According to r²SCAN, Ti4C3Bi (R-3m) has a volume of 13.1 Å³/atom.
At the r²SCAN level, TaFeCoPb (F-43m, no. 216) shows a volume of 15.0 Å³/atom.